Simulation summary

r2SCAN run on F3 Mo1 (Pm3̄m), bands: r2scan finished: frontier d-electron bandwidth W = 1.88 eV, largest transfer integral within the frontier d-band manifold = 0.229 eV, frontier d-level spread = 0.00 eV
PBEsol run on Cu1 F6 Zr1 (I4/m) finished: frontier d-electron bandwidth W = 0.59 eV, largest transfer integral within the frontier d-band manifold = 0.070 eV, frontier d-level spread = 0.15 eV